Simulation summary

According to GGA-PBE, SnPb2CGe2 (P3m1) has a conventional cell volume of 154.1 Å³ and a number of formula units Z of 1.
According to BEEF-vdW, orthorhombic GaSI (Pmn21) has a conventional cell volume of 197.6 Å³, a number of formula units Z of 2 and a volume per atom of 32.93 Å³.